r2SCAN+rVV10 predicts that the (01-1) surface of Ti3Te5 (space group P-1) (ending in half a plane of Ti over 5 Te, Ti and 3 Ti) has a vertical relaxation of surface titanium (negative towards the centre of the slab) of -0.41 Å.